{"formula": "Fe2 Te4 V1", "sg": "C2/m, No. 12", "xc": "r2SCAN", "magnetic moment [μ_B/atom]": 0.00}
{"formula": "Ni5 Pd1", "sg": "P-6m2, No. 187", "xc": "LDA", "magnetic moment [μ_B/atom]": 0.56}
{"formula": "Co1 Li2 O10 Si4", "sg": "P2₁2₁2₁, No. 19", "xc": "r²SCAN+U", "remark": "the magnetic order is undecided", "magnetic moment [μ_B/atom]": 0.18}
{"formula": "Sc2Si", "sg": "Pnma", "xc": "optB86b-vdW", "magnetic moment [μ_B/atom]": 0.00}
{"formula": "As2 Pd1 Rb5", "sg": "P6₃/mmc, No. 194", "xc": "r²SCAN+rVV10", "magnetic moment [μ_B/atom]": 0.00}
{"formula": "geikielite (magnesium metatitanate)", "sg": "R-3, No. 148", "xc": "r²SCANh", "magnetic moment [μ_B/atom]": 0.00}
{"formula": "Al1 Cu1 Hf1", "sg": "Imma, No. 74", "xc": "r2SCAN", "magnetic moment [μ_B/atom]": 0.31}
{"formula": "ErFe2Si2", "sg": "I4/mmm", "case": "+2% biaxial strain in the (001) plane, other dimensions held", "xc": "PBEsol", "magnetic moment [μ_B/atom]": 0.64}